DFT results

Ir2ZnGa in P4/mmm was studied in r2SCAN, where its formation energy per atom equals -0.40 eV/atom.
Within r2SCAN, Sc$_{6}$GaSb$_{2}$ in #189 is found to have a Sc 3d electron count per atom (filled states) of 1.9, a centre of gravity of the occupied Sc 3d states with respect to the Fermi energy of -1.65 eV, a Ga 4s electron count per atom (filled states) of 1.2, a centre of gravity of the occupied Ga 4s states with respect to the Fermi energy of -6.70 eV, a Ga 4p electron count per atom (filled states) of 2.9 and a centre of gravity of the occupied Ga 4p states with respect to the Fermi energy of -1.95 eV.
YScH$_{2}$Br$_{4}$ in #187 was studied in HSE06, where its theoretical band-gap energy equals 3.76 eV.
Within r2SCAN+SOC, beta-Ca$_{3}$N$_{2}$ (remark: The undoped crystal's own electrons and holes change the coefficient by 10 μV/K or more up to 10¹⁸ per cm³ at 900 K, and the second set's often at heavier doping and lower temperature too. Those values hang on the gap, and on giving electrons and holes the same relaxation time. r2SCAN usually makes a gap too narrow. HSE06 gives these bands a gap of 1.72 eV) is found to have an undoped electrical conductivity over relaxation time at 900 K of 0.0098 ×10¹⁸ per Ω m s.
AlMo$_{4}$ in #87 was studied in PBEsol (remark: without LO-TO splitting), where its highest Γ-point phonon frequency equals 324 cm-1.
Within r2SCAN+rVV10, Pb$_{2}$InI$_{5}$ in #140 is found to have an average on-site harmonic force constant for lead of 38 N/m, an average on-site harmonic force constant for indium of 6 N/m and an average on-site harmonic force constant for iodine of 40 N/m.
Zr$_{4}$Fe$_{7}$Ge$_{6}$ in #229 was studied in PBEsol (remark: doubtful), where its V/N equals 14.0 Å^3/atom.
Within r2SCAN, WMn2Ni9 in P4/mmm is found to have a formation energy per atom of -0.14 eV/atom.
Zn2PdCl8 in C2/m was studied in r2SCAN+SOC, where its valence-band spin-splitting energy equals 0.00 meV, its k-linear spin-splitting coefficient of the valence band equals 0.00 eV Å, its conduction band spin-splitting energy equals 0.00 meV and its conduction band spin splitting parameter α$_{c}$ equals 0.00 eV Å.
La$_{4}$RhBr$_{5}$ in #12 was studied in r2SCAN+rVV10, where its net magnetization equals 0.00 μ_B/atom.
Within r2SCAN, the (100) surface plane of Mg$_{2}$Ir$_{2}$Si in #127 (film 6.1 angstroms in thickness) is found to have an electronic density of states near the Fermi level (within about 0.2 eV) of 0.529 states/eV per atom.
Ga3AlN3P in Pm was studied in PET-MAD-S 1.6 (machine-learned potential), where its minimum optical phonon frequency ω$_{min}$ at the Γ point (imaginary modes negative) equals 119.5 cm-1.
Within r2SCAN+SOC, electrons in the conduction band of BaMgBiF in #129 (remark: The undoped crystal's own electrons and holes change the coefficient by 10 μV/K or more up to 10¹⁸ per cm³ at 900 K, and the second set's often at heavier doping and lower temperature too. Those values hang on the gap, and on giving electrons and holes the same relaxation time. r2SCAN usually makes a gap too narrow. HSE06 gives these bands a gap of 0.90 eV) is found to have a maximum S²σ/τ at 300 K for abs(S) ≥ 100 μV/K of 3.0 ×10¹⁰ W/(m K² s) and a maximum S²σ/τ at 600 K for abs(S) ≥ 100 μV/K of 18 ×10¹⁰ W/(m K² s).
Within SevenNet-l3i5 (machine-learned potential), La$_{6}$Zn$_{4}$AlSn in #139 is found to have a formation energy per atom of -0.41 eV/atom.
C$_{12}$H$_{10}$Cd$_{2}$N$_{16}$ in #2 was studied in r2SCAN+rVV10 shifted to the HSE06 gap, where its refractive index at 589 nm for light polarized almost perpendicular to the bc plane equals 1.71, its refractive index n at 18° from [010] (λ = 589 nm) equals 2.04 and its RI at 589 nm (13° from the c axis) equals 2.52.
Within r2SCAN, CaPt$_{2}$B$_{2}$C in #139 is found to have an EFG asymmetry parameter η at the C site of 0.00.